First-principles data

ZnIn3N4 (P-43m) by r2SCAN+rVV10 => spin polarisation of the current, negative for the minority spin 0.00 %, root-mean-square Fermi velocity 3.76 10⁵ m/s, lowest plasma frequency of any direction 3.17 eV, resistivity times mean free path 18.9 10⁻¹⁶ Ω m², resistivity times mean free path, along the best axis 18.9 10⁻¹⁶ Ω m², resistivity times mean free path, along the worst axis 18.9 10⁻¹⁶ Ω m²
P41212 Ti5Si4(101) on top of R-3c AlF3(01-12) by r2SCAN+rVV10 with HSE06 band edges (remark: this method failed a lab check: a barrier's change between two metals on one substrate) => electron barrier 2.88 eV, hole barrier 7.87 eV